Computed values

crystal & space group & system & method & result \\
\hline
Sc$_{3}$Si$_{2}$ & P4/mbm, no. 127 & - & r²SCAN & energy of formation -0.77 eV/atom \\
V$_{2}$Ru$_{3}$Rh$_{3}$ & Pmmm, no. 47 & - & r²SCAN & absorption of a small sphere in water (400 to 700 nm) 5.7 μm²/μm³; absorption of a small sphere in water (700 to 1350 nm) 2.4 μm²/μm³ \\
Rh$_{5}$Ir & Amm2, no. 38 & - & r²SCAN & volume 13.8 Å³/atom \\
HfTi2MoN4 & P3m1 & - & MACE-MPA-0 (machine-learned potential) & elastic constant C44 130.3 GPa; Poisson's ratio (Hill average) 0.261; longitudinal speed of sound in a polycrystal 7.420 km/s; transverse speed of sound in a polycrystal 4.219 km/s; elastic Debye temperature 642.9 K \\
Ba$_{2}$AgMg & Amm2, no. 38 & - & PBEsol & bulk modulus 19 GPa \\
Sr$_{2}$Ir$_{3}$O$_{9}$ & I23, no. 197 & - & r²SCAN & volume 13.8 Å³/atom \\
Sr$_{2}$NiRhSn$_{4}$ & Amm2, no. 38 & - & r²SCAN & reflectance (450 nm) 45 %; reflectance (550 nm) 41 %; reflectance (633 nm) 42 %; reflectance (650 nm) 42 % \\
CaCo$_{2}$O$_{4}$ & I4$_{1}$/a, no. 88 & - & HSE06 & calculated band gap 2.94 eV \\
CaMgAg2 & P4/mmm & - & r²SCAN & energy of formation -0.23 eV/atom \\
La4CuO7 & C2/m & - & PBEsol+DMFT & largest lasting moment of a d shell in the paramagnet 0.102 μB; largest instantaneous moment of a d shell 0.747 μB \\
CuV$_{3}$O$_{8}$ & C2/m, no. 12 & +1% (010) biaxial strain & TASK & density of states within about 0.4 eV of the Fermi level 0.315 states/eV per atom; spin polarisation near the Fermi level 31.56 %; largest spin moment on one atom 0.819 μB \\
Ba7In(BO3)6 & R-3 & - & r²SCAN & elastic constant (C15) 2.9 GPa \\
Ta$_{2}$NbAl$_{9}$ & Fmmm, no. 69 & - & MACE-MPA-0 (machine-learned potential) & lowest optical phonon at the zone centre (negative if imaginary) 89.50 cm⁻¹ \\
TiFeRuGe & F-43m, no. 216 & neutral missing iron atom, Fe-rich limit & r²SCAN & unrelaxed formation energy 0.39 eV; change of net moment 0.0 μB \\
Mg$_{5}$CdO$_{6}$ & C2/m, no. 12 & chlorine incorporated on the oxygen sublattice, 8j site at (0.24, 0.18, 0.24), most favorable growth conditions for the defect & r2SCAN with HSE06 band edges & formation energy with Fermi level at valence band top (charge +1) 0.62 eV; formation energy with Fermi level at valence band top (charge 0) 5.15 eV \\
Rb2WBr4F2 & C2/m & - & r2SCAN+U+rVV10 & field gradient Vzz (Rb) 2.43 ×10²¹ V/m²; field gradient's asymmetry (Rb) 0.96; quadrupole coupling size (Rb) 7.83 MHz; highest NQR line (Rb) 4.48 MHz; field gradient Vzz (W) 37.2 ×10²¹ V/m²; field gradient's asymmetry (W) 0.07 \\